Calculated properties

r²SCAN gives thiospinel CuV2S4 a magnetic moment of 3.00 μB/formula unit.
r²SCAN predicts that Ta4Pt5Ga4 (space group P-43m) has a total magnetic moment of 0.00 μB per formula unit.
r²SCAN gives CaVO2 (space group R-3m) a total magnetic moment of 0.00 μB/formula unit.
r2SCAN+U predicts that Cr2VO7 (space group P6_3) (remark: the magnetic order is undecided) has a magnetic moment of 0.00 μB per formula unit.
r²SCAN gives AlSiTe (space group P-3m1) a net moment per formula unit of 0.00 μB.
r²SCAN predicts that V2Co3Ga3 (space group Immm) has a net magnetic moment of 0.00 μB per formula unit.
r2SCAN+U predicts that Mn2MoO6 (space group Pbcn) has a total spin moment of 8.00 μB/formula unit.
r2SCAN+rVV10 gives KBaSb (space group P6_3/mmc) a total magnetization per formula unit of 0.00 μ_B.
r²SCAN gives Li2BC (space group R-3m) a total magnetic moment of 0.00 μB/formula unit.
r²SCAN gives Ca2Mn4N2AsP (space group Amm2) (remark: not the ground state) a M_tot of 11.30 μB per formula unit.
r²SCAN predicts that LiFe2P2 (space group I4/mmm) has a net moment per formula unit of 1.70 μB.
PW91 predicts that CoCu2Sn (space group P4mm) (remark: another spin order may be lower) has a total magnetic moment per formula unit of 0.74 μB.
r²SCAN gives NaAcN2H2 (space group Cm) a net moment per formula unit of 0.00 μB.
r²SCAN predicts that ThRhGe (space group P6_3/mmc) has a M_tot of 0.00 μB per formula unit.
r2SCAN+U+rVV10 gives KNaFe2Cl8 (space group C2/m) a magnetic moment of 0.00 μB per formula unit.
r2SCAN+U+rVV10 predicts that RbSrCo2Br8 (space group P-1) has a total spin moment of 0.00 μB per formula unit.
r2SCAN+rVV10 predicts that Mn(NO3)2 (space group Pa-3) has a total magnetic moment of 0.00 μB per formula unit.
PBEsol+SOC predicts that MnGaO3 (space group P6_3/mmc) (remark: another spin order may be lower) has a net magnetic moment of 4.00 μB/formula unit.
r²SCAN predicts that CsCuBeS2 (space group Cmme) has a net magnetic moment of 0.00 μB per formula unit.
r2SCAN+U predicts that Zn2Mn(PO4)2 (space group P-1) has a M_tot of 5.00 μB per formula unit.
r2SCANh predicts that wulfenite (PbMoO4) has a net magnetic moment of 0.00 μB/formula unit.
PBE gives Bi2TiAlO6 (space group Amm2) a magnetic moment per formula unit of 0.45 μB.
PBEsol predicts that Ba2FeTaO6 (space group P4/mmm) (remark: other calculations of this phase find no net moment) has a total spin moment per formula unit of 4.03 μB.
PBEsol predicts that CsGaF4 (space group Pmmn) has a magnetic moment per formula unit of 0.00 μB.